First-principles data

Q: What does r²SCAN give for Mg6MnS8 [Fm-3m]?
A: The elastic stiffness C11 is 136 GPa, the elastic stiffness C12 is 38.1 GPa and the elastic stiffness C44 is 47.1 GPa.

Task: estimate the GGA-PBEsol result for MnCoSi [I4mm].
Answer: enthalpy of formation -0.38 eV per atom

Q: What does r²SCAN+rVV10 give for C6H4KN3O3S [P212121, orthorhombic]?
A: The electron band mass is 3.80 mₑ.

Q: What does r²SCAN+rVV10 give for MgZrS3 [C2/m, monoclinic]?
A: The theoretical density is 3.30 g cm⁻³, the signed distance to the hull of all other phases (positive above) is 52 meV per atom and the E_coh is 5.10 eV per atom.